First-principles data

Calculations on Cs₅MnS₃I (P1) with DFT (PBE) yield a maximum local magnetic moment of 3.91 μB, a μ0M of 0.00 T and a FM stabilisation energy against the most favourable competing order of -3 meV per magnetic atom.

With r2SCAN+U+rVV10, we obtain for VF₃ (vanadium(III) fluoride) (Pnma) a maximum local magnetic moment of 1.54 μB, a μ0M of 0.47 T and a FM stabilisation energy against the most favourable competing order of 6 meV per magnetic atom.

With DFT (r2SCAN), we obtain for GdLuAu₂Si₂ (P-6m2) a maximum local magnetic moment of 7.08 μB, a μ0M of 0.00 T, an absolute spin polarisation at the Fermi level of 0.0 % and a FM stabilisation energy against the most favourable competing order of -6 meV per magnetic atom.

Calculations on Cs₂ReOF₄ (P4/mmm) with DFT (PBE) yield a maximum local magnetic moment of 1.04 μB, a μ0M of 0.00 T and a FM stabilisation energy against the most favourable competing order of -153 meV per magnetic atom.

Calculations on KNiCrF₆ (F-43m) with DFT (r2SCAN) yield a maximum local magnetic moment of 2.44 μB, a μ0M of 0.49 T and a FM stabilisation energy against the most favourable competing order of 15 meV per magnetic atom.

Calculations on CrVAs₂O₆ (P-31c) with r2SCAN+rVV10 (remark: the magnetic order is undecided) yield a maximum local magnetic moment of 2.29 μB, a μ0M of 0.09 T and a FM stabilisation energy against the most favourable competing order of -165 meV per magnetic atom.

With DFT (r2SCAN), we obtain for U₄Si₃ (C2/m) a maximum local magnetic moment of 1.31 μB, a μ0M of 0.00 T, an absolute spin polarisation at the Fermi level of 0.0 % and a FM stabilisation energy against the most favourable competing order of -16 meV per magnetic atom.

Calculations on BaRuOsO6 (P-6c2) with DFT (r2SCAN) yield a maximum local magnetic moment of 1.28 μB and a μ0M of 0.00 T.

With DFT (r2SCAN), we obtain for Fe3CuN (Pm-3m) a maximum local magnetic moment of 2.51 μB, a μ0M of 1.72 T, an absolute spin polarisation at the Fermi level of 74 % and a FM stabilisation energy against the most favourable competing order of 21.4 meV per magnetic atom. Experiment gives Fe3CuN (Pm-3m) a saturation magnetisation of 1.6992 T (300 K, 10 nm thick polycrystalline film).

With r2SCAN+U, we obtain for V₂O₃F (Amm2) a maximum local magnetic moment of 1.46 μB, a μ0M of 0.56 T and a FM stabilisation energy against the most favourable competing order of 20 meV per magnetic atom.

Calculations on Ni3Si2O5(OH)4 (P31m) with r2SCAN+U (remark: the magnetic order is undecided) yield a maximum local magnetic moment of 1.71 μB, a μ0M of 0.39 T and a FM stabilisation energy against the most favourable competing order of 0.0 meV per magnetic atom.

With r2SCAN+U, we obtain for Co3F8 (P-1) a maximum local magnetic moment of 3.09 μB, a μ0M of 0.26 T and a FM stabilisation energy against the most favourable competing order of -64 meV per magnetic atom.

With r2SCAN+U, we obtain for K₂NiPdF₆ (P4/mmm) a maximum local magnetic moment of 1.71 μB and a μ0M of 0.00 T.

With r2SCAN+U, we obtain for NiScO₂ (R-3m) a maximum local magnetic moment of 0.95 μB, a μ0M of 0.00 T and a FM stabilisation energy against the most favourable competing order of -9 meV per magnetic atom.

Calculations on ZnMnTc2O6 (R3) with r2SCAN+U yield a maximum local magnetic moment of 4.08 μB, a μ0M of 0.54 T and a FM stabilisation energy against the most favourable competing order of -166 meV per magnetic atom.

Calculations on Ba₃La₂Cu₄O₁₁ (I4mm) with DFT (r2SCAN) yield a maximum local magnetic moment of 0.52 μB, a μ0M of 0.00 T, an absolute spin polarisation at the Fermi level of 0.0 % and a FM stabilisation energy against the most favourable competing order of -13 meV per magnetic atom.

Calculations on TiCl₃ (titanium trichloride) (C2/c) with r2SCAN+U+rVV10 (remark: the magnetic order is undecided) yield a maximum local magnetic moment of 0.82 μB, a μ0M of 0.00 T and a FM stabilisation energy against the most favourable competing order of -4 meV per magnetic atom.

Calculations on Co₂Mn₃F₁₀ (C2/m) with r2SCAN+U yield a maximum local magnetic moment of 4.28 μB, a μ0M of 0.06 T and a FM stabilisation energy against the most favourable competing order of -22 meV per magnetic atom.

With DFT (r2SCAN), we obtain for MnCrS₂ (P2) a maximum local magnetic moment of 4.22 μB, a μ0M of 0.27 T, an absolute spin polarisation at the Fermi level of 100 % and a FM stabilisation energy against the most favourable competing order of -154 meV per magnetic atom.

With r2SCAN+U+rVV10, we obtain for LiMnBr₃ (R3c) a maximum local magnetic moment of 4.53 μB, a μ0M of 0.00 T and a FM stabilisation energy against the most favourable competing order of -24 meV per magnetic atom.

Calculations on Ta₂TcRh (Fm-3m) with DFT (r2SCAN) yield a maximum local magnetic moment of 0.50 μB, a μ0M of 0.00 T, an absolute spin polarisation at the Fermi level of 0.0 % and a FM stabilisation energy against the most favourable competing order of -15 meV per magnetic atom.

Calculations on Mn₃OsN (Pm-3m) with DFT (r2SCAN) yield a maximum local magnetic moment of 2.95 μB, a μ0M of 0.00 T, an absolute spin polarisation at the Fermi level of 0.0 % and a FM stabilisation energy against the most favourable competing order of -212 meV per magnetic atom.

With r2SCAN+U, we obtain for Rb₃Cr₄F₁₂ (R-3) a maximum local magnetic moment of 3.12 μB and a μ0M of 0.62 T.

With r2SCAN+U, we obtain for CaNi(SeO₃)₂ (P2₁/c) a maximum local magnetic moment of 1.72 μB, a μ0M of 0.00 T and a FM stabilisation energy against the most favourable competing order of -14 meV per magnetic atom.

With DFT (r2SCAN), we obtain for MnNbAsO₂ (Ama2) a maximum local magnetic moment of 3.75 μB, a μ0M of 0.00 T and a FM stabilisation energy against the most favourable competing order of -488 meV per magnetic atom.

With r2SCAN+U, we obtain for AgTiF₆ (C2) (remark: the magnetic order is undecided) a maximum local magnetic moment of 0.52 μB, a μ0M of 0.10 T, an absolute spin polarisation at the Fermi level of 100 % and a FM stabilisation energy against the most favourable competing order of 0.0 meV per magnetic atom.

With DFT (PBE), we obtain for LuFe₂Co₃ (P6/mmm) a maximum local magnetic moment of 2.50 μB, a μ0M of 1.27 T, an absolute spin polarisation at the Fermi level of 41 % and a FM stabilisation energy against the most favourable competing order of 85 meV per magnetic atom.

With DFT (r2SCAN), we obtain for Na₂Ag₂F₉ (C2/m) (remark: the magnetic order is undecided) a maximum local magnetic moment of 0.71 μB, a μ0M of 0.00 T and a FM stabilisation energy against the most favourable competing order of -1 meV per magnetic atom.

With DFT (r2SCAN), we obtain for Mn2FeH5 (I4mm) a maximum local magnetic moment of 3.85 μB, a μ0M of 0.00 T and a FM stabilisation energy against the most favourable competing order of -74.8 meV per magnetic atom.

With DFT (r2SCAN), we obtain for RbPdCrF₆ (F-43m) a maximum local magnetic moment of 2.47 μB, a μ0M of 0.43 T and a FM stabilisation energy against the most favourable competing order of 22 meV per magnetic atom.

Calculations on MgReF₆ (R-3) with DFT (r2SCAN) (remark: the magnetic order is undecided) yield a maximum local magnetic moment of 1.49 μB, a μ0M of 0.33 T and a FM stabilisation energy against the most favourable competing order of 0.0 meV per magnetic atom.

With DFT (r2SCAN), we obtain for ThCo₃ (C2/m) (remark: the magnetic order is undecided) a maximum local magnetic moment of 1.52 μB, a μ0M of 0.65 T, an absolute spin polarisation at the Fermi level of 35 % and a FM stabilisation energy against the most favourable competing order of 3 meV per magnetic atom.